Simulation summary

crystal & space group & functional & result \\
\hline
rhombohedral Cs2Pa3PuO12 & R-3m, #166 & DFT (r2SCAN) & shear modulus μ 38.8 GPa; Young's modulus 98.3 GPa; lateral contraction ratio ν 0.27; crystal density 6.43 g/cm3; B 70.4 GPa; universal anisotropy 0.31 \\
double perovskite cesium sodium indium chloride & - & DFT (r2SCAN) & shear modulus μ 13 GPa; Young's modulus 33 GPa \\
hexagonal ZrAu2Zn3 & P6/mmm, #191 & DFT (r2SCAN) & shear modulus μ 58.0 GPa; Young's modulus 153 GPa; lateral contraction ratio ν 0.31; crystal density 11.2 g/cm3; B 137 GPa; universal anisotropy 0.14 \\
Ca3La2Mg4 & P-3m1 & DFT (r2SCAN) & shear modulus μ 15.0 GPa; Young's modulus 38.2 GPa; lateral contraction ratio ν 0.27; crystal density 2.78 g/cm3; B 27.9 GPa; universal anisotropy 2.6 \\
tetragonal HfTi4Bi4 & I4/m, #87 & DFT (r2SCAN) & shear modulus μ 27.0 GPa; Young's modulus 69.4 GPa; lateral contraction ratio ν 0.29; crystal density 9.14 g/cm3; B 54.0 GPa; universal anisotropy 2.3 \\
monoclinic Y8C3O2 & C2/m, #12 & DFT (r2SCAN) & shear modulus μ 54.0 GPa; Young's modulus 134 GPa; lateral contraction ratio ν 0.24; crystal density 5.03 g/cm3; B 84.7 GPa; universal anisotropy 0.48 \\
Li3TaMo2Os2Ir4 & P-3m1 & r2SCAN+rVV10 & shear modulus μ 117 GPa; Young's modulus 305 GPa \\
tetragonal Y5BS4 & I4/m, #87 & r2SCAN+rVV10 & shear modulus μ 66 GPa; Young's modulus 160 GPa \\
RhPtGe2 & P21/m & DFT (r2SCAN) & shear modulus μ 81.8 GPa; Young's modulus 212 GPa; lateral contraction ratio ν 0.29; crystal density 11.7 g/cm3; B 169 GPa; universal anisotropy 0.19 \\
Lu2Ir3Si5 & Ibam & DFT (r2SCAN) & shear modulus μ 64.7 GPa; Young's modulus 174 GPa; lateral contraction ratio ν 0.34; crystal density 11 g/cm3; B 181 GPa; universal anisotropy 0.60 \\
tetragonal LiFeP & P4/nmm, #129 & DFT (PBEsol) & shear modulus μ 54 GPa; Young's modulus 133 GPa \\
orthorhombic Ta2RhAu & Pmmm, #47 & DFT (r2SCAN) & shear modulus μ 84.5 GPa; Young's modulus 226 GPa; lateral contraction ratio ν 0.34; crystal density 16.8 g/cm3; B 234 GPa; universal anisotropy 3.4 \\